Computed values

Crystal & Space group & Theory & Reflectance at 450 nm [%] & Reflectance at 550 nm [%] & Reflectance at 633 nm [%] & Reflectance at 650 nm [%] \\
\hline
Rh₂Mg₁₁ & I-43m & r²SCAN & 67 & 66 & 64 & 65 \\